DFT results

Crystal	Symmetry	System	Theory	Result
monoclinic Pb3SSe2	C2/c	-	DFT-PBEsol	length of lattice vector a 7.392 angstrom; lattice parameter b 12.82 angstrom; lattice constant c 7.394 angstrom; crystal density 8.164 g/cc; average nearest-neighbor distance 2.984 angstrom; β (conventional cell) 109.5 °
perovskite strontium ferrate(IV)	-	+1.5% [001] uniaxial strain	DFT (r2SCAN)	lowest optical phonon frequency at Γ (imaginary shown as negative) 164.6 cm-1
Ce(001) on Ta2C(01−12) (anti-CdI2 structure)	-	-	r2SCAN+rVV10	ideal work of separation (W_sep) 3.38 J/m²; work of adhesion (capped at twice the metal surface energy) 2.92 J/m²; wetting angle θ 0 °; interfacial distance 1.90 angstrom
triclinic CrSiF6	P-1	-	hybrid DFT (HSE06)	calculated energy gap 4.16 eV
hexagonal NiPdAs	P-62m	-	DFT (r2SCAN)	N(E) within ~0.2 eV of EF 0.612 states/eV per atom
Mn12Ge5	R32	-	DFT (r2SCAN)	bulk elastic modulus 72 GPa
SnZrMg	-	film, in (001) orientation,, about 8 Å thick, orientation given in the ordered crystal's axes, with lead in place of the outermost tin	hybrid DFT (HSE06)	work function Φ 4.21 eV
CaAl4O7	C2/c	-	DFT (r2SCAN)	Raman shift of the strongest line 413 cm-1; area % of the strongest Raman peak 21; Raman scattering efficiency of the most intense mode 10 ×10⁻⁹ per cm per sr; differential Raman cross section per unit volume summed over all lines 49 ×10⁻⁹ per cm per sr; mean optical dielectric constant 2.68